DFT results

| Compound | Space group | Functional | Result |
|---|---|---|---|
| CaPb2O5 | C2/c, No. 15 | r²SCAN+rVV10 | unit cell volume (Z = 4) 483.8 Å³; volume per atom 15.12 Å³ |
| ErSi | Cmcm, No. 63 | r2SCAN | unit cell volume 166.5 Å³; number of formula units Z 4; volume per atom 20.81 Å³ |
| KLiO | I4/mmm, No. 139 | HSE06 | volume of the unit cell (Z = 8) 474.1 Å³ |
| In5Al3N8 | P3m1, No. 156 | MACE-MPA-0 (machine-learned potential) | conventional cell volume 223.6 Å³; number of atoms in the cell 16; volume per atom 13.97 Å³ |
| Al2B3As5 | Cm | PBEsol | unit cell volume (Z = 2) 339.7 Å³ |
| Co3Fe | Pm-3m | CHGNet 0.3.0 (machine-learned potential) | cell volume V 43.97 Å³; number of atoms in the cell 4 |
| Ge3Si | P-4m2, No. 115 | HSE06 | volume of the conventional unit cell 88.56 Å³; number of formula units Z 1 |
| LuInW2O8 | P-3m1, No. 164 | HSE06 | unit-cell volume (12 atoms) 236.1 Å³; volume per atom 19.67 Å³ |
| Cu2SnGeP4 | I-4 | MACE-MPA-0 (machine-learned potential) | cell volume 328.0 Å³; number of formula units Z 2; volume per atom 20.50 Å³ |
| NiSn | C2/m, No. 12 | PBEsol | unit cell volume (16 atoms) 258.5 Å³ |
| Ba4PdBi8 | Pmm2 | r²SCAN+rVV10 | unit cell volume (13 atoms) 451.8 Å³ |
| Na2Ta3Se9 | Amm2 | r2SCAN | unit-cell volume 707.8 Å³; number of atoms in the cell 28; volume per atom 25.28 Å³ |
| inverse spinel NiAl2O4 | Imma, No. 74 | r²SCAN+U | volume of the unit cell (28 atoms) 264.9 Å³ |
| SrBiSbB2O7 | R3, No. 146 | PBEsol | cell volume V (hexagonal axes) 476.7 Å³; number of atoms in the cell 36 |
| zinc blende InP | - | Vashishta (force field) | unit cell volume 202.1 Å³; number of formula units Z 4 |
| SiGe | Pmma | Tersoff (force field) | unit cell volume (4 atoms) 85.10 Å³ |